## Fe6GaSn (space group P-6m2), on the lattice of Fe6GaGe
PBEsol+DMFT results
Sommerfeld coefficient γ: 214.72 mJ/(mol K²)

## Ni2In intermetallic
DFT-r2SCAN results
ΔV/V on formation from the elements: -13.8 %
formation energy relative to the pure elements: -2.994 kJ/mol
energy above competing phases: 39 kJ/mol

## LaAcRh4 (space group F-43m)
DFT-r2SCAN results
energy above the convex hull: 0.0 meV atom⁻¹
atomization energy per atom: 5.53 eV/atom
DOS at the Fermi level: 0.41 per eV per atom
γ_bare: 5.88 mJ/(mol K²)
density ρ: 11.2 g/cm^3
ΔHf (incl. SOC): -0.668 eV/atom

## La6Mg22Al (space group Fm-3m)
DFT-r2SCAN results
phonon contribution to the entropy (T = 50 K): 119 J/(mol K)
phonon contribution to the entropy (T = 100 K): 351 J/(mol K)
phonon contribution to the entropy (T = 200 K): 742 J/(mol K)
phonon contribution to the entropy (T = 298 K): 1006 J/(mol K)
phonon contribution to the entropy (T = 600 K): 1496 J/(mol K)
phonon contribution to the entropy (T = 1000 K): 1862 J/(mol K)

## wurtzite CdS
r2SCAN, harmonic results
r2SCAN ratio of the top to the bottom of the first phonon gap (1 if gapless): 1.58
phonon zero-point energy computed with the r2SCAN functional: 32.1 meV atom⁻¹
harmonic vibrational entropy at 298 K from r2SCAN: 72.8 J/(mol K)
experiment: standard entropy 71 J/(mol K) (wurtzite, 298 K)

## LaRh2Al2 (space group P4/nmm)
DFT-r2SCAN results
energy above the convex hull: 43 meV atom⁻¹
atomization energy per atom: 5.34 eV/atom
DOS at the Fermi level: 0.46 per eV per atom
γ_bare: 5.35 mJ/(mol K²)
density ρ: 7.02 g/cm^3

## CoIn6 (space group P4/mmm)
PBEsol+DMFT results
Sommerfeld coefficient γ: 13.440 mJ/(mol K²)

## KCuPuBr6 (space group C2/c)
r2SCAN+U+rVV10 results
energy above the convex hull: 63 meV atom⁻¹
DOS at the Fermi level: 0.57 per eV per atom
γ_bare: 12.15 mJ/(mol K²)
density ρ: 4.64 g/cm^3
ΔHf (incl. SOC): -1.431 eV/atom

## Ti4Ru2Fe4Ir2ZnGa3 (space group Fmm2)
PBEsol+DMFT results
Sommerfeld coefficient γ: 63.41 mJ/(mol K²)

## Y5NiSe4 (space group I4/m)
PBEsol+DMFT results
Sommerfeld coefficient γ: 16.95 mJ/(mol K²)

## ZrNiAs (space group Cmcm), +1.6% biaxial strain in the (001) plane
PBEsol+DMFT results
Sommerfeld coefficient γ: 6.618 mJ/(mol K²)

## Zr2Pd2Cu (space group P4/mbm)
DFT-r2SCAN results
energy above the convex hull: 143 meV atom⁻¹
atomization energy per atom: 5.13 eV/atom
DOS at the Fermi level: 0.72 per eV per atom
γ_bare: 8.50 mJ/(mol K²)
density ρ: 8.43 g/cm^3